DFT results

At the r2SCAN+rVV10 level, Bi2As (space group Imma, no. 74) shows an a-axis plasma frequency of 2.23 eV, a ħω_p,b of 4.68 eV, a Drude plasma frequency for E ∥ c of 2.20 eV and a highest Drude plasma frequency along any direction of 4.68 eV.